Calculated properties

* CoFeMn2Ni2 (P4mm, #99): DFT (r2SCAN) magnetic moment per formula unit 14.21 μB